DFT results

r2SCAN meta-GGA run on YIn(BO3)2 in R-3 (remark: without LO-TO splitting) finished: top optical phonon = 1238 cm-1
HSE06 with r2SCAN's spin-orbit shift run on monolayer MoTeSe stacked on monolayer molybdenum diselenide finished: calculated lower sheet's gap = 1.79 eV, calculated upper sheet's gap = 1.59 eV
r2SCAN meta-GGA run on germanium, C-C pair (C_Ge–C_Ge) finished: transition level above valence band (0/-1) = 0.19 eV, transition level above valence band (-1/-2) = 0.45 eV, transition level above valence band (-2/-3) = 0.49 eV
r2SCAN+rVV10 run on CuIn2AsTe2 in I-4m2 finished: mean on site force constant (Cu) = 67 N/m, mean on site force constant (In) = 120 N/m, mean on site force constant (As) = 145 N/m, mean on site force constant (Te) = 125 N/m
r2SCAN meta-GGA run on CsZnI3 in Cmc21, at 6 GPa finished: volume = 34 Å³/atom
r2SCAN+rVV10 with HSE06 band edges run on Sr3AlP3 in Cmce, substitutional O on the P site, Wyck. 8f, x/a = 0, y/b = 0.21, z/c = 0.4 (remark: further charges may be stable) finished: transition level above valence band (+1/-1) = 1.73 eV, transition level below conduction band (+1/-1) = 0.07 eV
r2SCAN meta-GGA run on Cu8Si in I4/mmm finished: interband ε2 (3 eV) = 8.0, interband ε2 (5 eV) = 6.1
WC run on Ti3NbNi2 in P4/mmm finished: density of states within about 0.2 eV of the Fermi level = 1.280 states/eV per atom
r2SCAN+rVV10 run on titanium ditelluride/monolayer tungsten disulfide junction finished: unrelaxed work of separation = 0.272 J/m², spacing = 3.564 Å, work function of the contact = 5.027 eV, change of vacuum level on adding the sheet = -0.036 eV
r2SCAN meta-GGA run on PbCH5SBr3 in Pm finished: nearest neighbours (C–H) = 1.09 Å, nearest neighbours (H–S) = 1.37 Å, nearest neighbours (H–Br) = 2.44 Å, nearest neighbours (Pb–Br) = 2.90 Å
r2SCAN+rVV10 run on Rb7O2I3 in Cmmm finished: field gradient Vzz (O) = -1.01 ×10²¹ V/m², field gradient's asymmetry (O) = 0.18, quadrupole coupling size (O) = 0.628 MHz, highest NQR line (O) = 0.187 MHz
GFN1-xTB (tight binding) run on Sn2Ge7Si3 in P3m1 finished: volume = 25 Å³/atom
r2SCAN meta-GGA run on TaRh6Pt2 in C2/m finished: nearest neighbours (Rh–Rh) = 2.64 Å, nearest neighbours (Rh–Pt) = 2.70 Å, nearest neighbours (Ta–Rh) = 2.71 Å
r2SCAN meta-GGA run on NiGaSn in F-43m finished: phonon-limited resistivity at 300 K = 7 μΩ cm
r2SCAN meta-GGA run on BaMg3(P2O7)2 in P2_1/c finished: rms displacement at 298 K (Ba, a) = 0.078 Å, rms displacement at 298 K (Ba, b) = 0.098 Å, rms displacement at 298 K (Ba, c) = 0.079 Å, rms displacement at 298 K (Mg, a) = 0.077 Å, rms displacement at 298 K (Mg, b) = 0.082 Å, rms displacement at 298 K (Mg, c) = 0.077 Å
DFT (PBEsol) run on BeZn3SeTeS2 in Pmm2 finished: volume = 20 Å³/atom
r2SCAN+rVV10 with HSE06 band edges run on ScSbSe3 in R3m, H in an interstitial position, in the growth limit that most favours this defect (remark: further charges may be stable) finished: formation energy with Fermi level at valence band top (charge +1) = 0.99 eV, formation energy with Fermi level at valence band top (charge -1) = 2.44 eV
r2SCAN meta-GGA run on Sc2Re3Al in P6_3/mmc finished: volume = 17 Å³/atom
PBEsol+DMFT run on CrSb3S8 in R-3m finished: largest lasting moment of a d shell in the paramagnet = 2.332 μB, largest instantaneous moment of a d shell = 2.813 μB
r2SCAN meta-GGA run on Li3Pb2NpS6 in C2/m finished: hole mass (along b) = 0.93 m_e, hole mass (at 11° from the normal to the bc plane) = 1.9 m_e, hole mass (at 11° from c) = 4.4 m_e
r2SCAN with HSE06 band edges run on VPt3/β-Ga2O3(100) stack (remark: this method failed its lab check) finished: electron barrier = 0.83 eV, hole barrier = 3.36 eV
r2SCAN+U run on Sr2Mn2SnO8 in C2/m finished: energy of formation = -2.4 eV/atom
r2SCAN+U+rVV10 run on NiICl in C2/m finished: volume = 25 Å³/atom
r2SCAN+rVV10 run on CoPd2Te2 in Ibam finished: net moment = 0.0 μB/atom